Task: estimate the DFT-r2SCAN result for HfTi$_{2}$Si (hafnium titanium silicide) (Cmcm).
Answer: unit cell volume 278.2 Å³ and number of formula units Z 4

Q: What does MS1 give for wurtzite gallium monoarsenide?
A: The unit cell volume (4 atoms) is 92.75 Å³.